First-principles data

r2SCAN predicts that Ag1 Cu1 La1 Sn2 (I-4m2) has a real permittivity ε′ at 633 nm of 3.9 and a dielectric loss factor ε″ at 633 nm wavelength of 18. r2SCAN predicts that Os2 Si2 Tm1 (I4/mmm) has a real permittivity ε′ at 633 nm of -0.54 and a dielectric loss factor ε″ at 633 nm wavelength of 7.4. r2SCAN gives As1 Rh6 Sb3 Sr1 (P-6m2) a real permittivity ε′ at 633 nm of 7.5 and a dielectric loss factor ε″ at 633 nm wavelength of 22. r2SCAN gives Ag5 Mg2 Sn1 (I4/mmm) a real permittivity ε′ at 633 nm of -23 and a dielectric loss factor ε″ at 633 nm wavelength of 12.